Simulation summary

* Pb3HfTi2O9 (Cmmm): MACE-MPA-0+D3(BJ) (machine-learned potential) unit cell volume 389.7 Å³, number of formula units Z 2, volume per atom 12.99 Å³